{"compound": "CuZn2InS4", "space_group": "P-4m2", "method": "HSE", "net spin moment [μB per atom]": 0.00}
{"compound": "Mg3Sb", "space_group": "Pm-3m", "method": "r²SCAN", "net spin moment [μB per atom]": 0.00}
{"compound": "GeH3Br", "space_group": "Cmc21", "method": "rev-vdW-DF2", "net spin moment [μB per atom]": 0.00}
{"compound": "CeMoC2", "space_group": "Pnma", "method": "GGA-PBE", "net spin moment [μB per atom]": 0.00}
{"compound": "CuSbF5", "space_group": "P21", "method": "r²SCAN", "net spin moment [μB per atom]": 0.00}
{"compound": "KTcO(AsO4)", "space_group": "C2/c", "method": "r²SCAN", "net spin moment [μB per atom]": 0.28}
{"compound": "Tl5In(PO4)2", "space_group": "P1", "method": "r2SCAN+rVV10", "net spin moment [μB per atom]": 0.00}
{"compound": "MgFeMoO4", "space_group": "Imma", "method": "r2SCAN+U", "net spin moment [μB per atom]": 0.00}
{"compound": "ZnFe2S4", "space_group": "I-4", "method": "r²SCAN", "net spin moment [μB per atom]": 0.00}
{"compound": "AlVO4", "space_group": "P3121", "method": "r²SCAN", "net spin moment [μB per atom]": 0.00}
{"compound": "SrPb(BO3)2", "space_group": "R-3", "method": "r2SCAN+rVV10", "net spin moment [μB per atom]": 0.00}
{"compound": "CuMnWO6", "space_group": "P21", "method": "r²SCAN", "net spin moment [μB per atom]": 0.00}
{"compound": "Tl2MnO4", "space_group": "Fd-3m", "method": "r2SCAN+U", "net spin moment [μB per atom]": 0.00}
{"compound": "Sc7AlC6", "space_group": "R3", "method": "r2SCAN+rVV10", "net spin moment [μB per atom]": 0.00}
{"compound": "NiRhAs", "space_group": "P4/nmm", "method": "r2SCAN+rVV10", "net spin moment [μB per atom]": 0.00}
{"compound": "K3Sc2GaO6", "space_group": "C2/m", "method": "r²SCAN", "net spin moment [μB per atom]": 0.00}
{"compound": "RaAc2Te3S3", "space_group": "Pmmn", "method": "r2SCAN+rVV10", "net spin moment [μB per atom]": 0.00}
{"compound": "half-Heusler LiAlSn", "space_group": "F-43m", "method": "r²SCAN", "net spin moment [μB per atom]": 0.00}
{"compound": "Ba2HgAs2", "space_group": "Cmc21", "method": "r2SCAN+rVV10", "net spin moment [μB per atom]": 0.00}
{"compound": "Sm3SbO7", "space_group": "Amm2", "method": "r2SCANh", "remark": "4f moments left out", "net spin moment [μB per atom]": 0.00}
{"compound": "Na2ZrTe3", "space_group": "C2/m", "method": "GGA-PBE", "net spin moment [μB per atom]": 0.00}
{"compound": "NaCu2Se2", "space_group": "P42/m", "method": "r²SCAN", "net spin moment [μB per atom]": 0.00}
{"compound": "Nd3TaO7", "space_group": "C2221", "method": "GGA-PBEsol", "remark": "4f moments left out", "net spin moment [μB per atom]": 0.00}
{"compound": "RhBe3", "space_group": "P-3m1", "method": "r²SCAN", "net spin moment [μB per atom]": 0.00}